Computed values

Crystal; Theory; Remark; Result
Fm-3m CaS(100) on F-43m SiGe(110); r²SCAN+rVV10; -; "work per unit area to separate the interface into two free surfaces 0.493 J/m^2; shortest interfacial contact distance 2.29 Å; interface dipole -2.03 eV"
Ti5Si4 (001)/Ba2SnO4 (001) interface; r²SCAN+rVV10; this method failed a lab check: work of separation; work per unit area to separate the interface into two free surfaces 1.65 J/m^2
Rh (001)–zircon-structured ZrSiO4 (100) interface; r²SCAN+rVV10; this method failed a lab check: a work of adhesion's change between two substrates; "reversible work per unit area to separate the interface into two free surfaces 1.25 J/m^2; work of adhesion W_ad (at most 2γ_metal) 1.25 J/m^2; contact angle (CA) 126 °"
Pt2Si (100)/PbSe (100) interface; r²SCAN+rVV10; this method failed a lab check: work of separation; work per unit area to separate the interface into two free surfaces 1.17 J/m^2
Si3Ge (112) [diamond structure (110)]/SnO (001) interface, lattice match 2; r²SCAN+rVV10; -; "work per unit area to separate the interface into two free surfaces 0.864 J/m^2; shortest interfacial contact distance 2.59 Å; interface dipole 0.807 eV"
Sr3P4 (110)/CdSnP2 (100) interface; r²SCAN+rVV10; -; "work per unit area to separate the interface into two free surfaces 1.04 J/m^2; shortest interfacial contact distance 2.21 Å; interface dipole -1.06 eV"
LiBr (110)/Mg2Sn (110) interface; r²SCAN+rVV10; -; "work per unit area to separate the interface into two free surfaces 0.413 J/m^2; shortest interfacial contact distance 2.65 Å; interface dipole -1.04 eV"
P4/mmm NbIr(100) on Fm-3m Cu(111), fit 2; r²SCAN+rVV10; -; "work per unit area to separate the interface into two free surfaces 3.88 J/m^2; shortest interfacial contact distance 2.42 Å; interfacial contact potential -0.356 eV"
Fm-3m K2O(111) on Fm-3m Li2Te(111), fit 2; r²SCAN+rVV10; -; "work per unit area to separate the interface into two free surfaces 0.695 J/m^2; shortest interfacial contact distance 1.71 Å; interface dipole -1.20 eV"
P6/mmm LaZn5(0001) on Fm-3m Ir2P(100); r²SCAN+rVV10; -; "work per unit area to separate the interface into two free surfaces 4.20 J/m^2; shortest interfacial contact distance 2.46 Å; interfacial contact potential -0.61 eV"
ZnSe (100)/ZnIn2Se4 (100) interface, lattice match 2; r²SCAN+rVV10; -; "work per unit area to separate the interface into two free surfaces 1.55 J/m^2; shortest interfacial contact distance 2.38 Å; interface dipole 0.624 eV"
YCu5 (0001)/Ni3Si (111) interface; r²SCAN+rVV10; -; "work per unit area to separate the interface into two free surfaces 3.82 J/m^2; shortest interfacial contact distance 2.46 Å; interfacial contact potential -1.06 eV"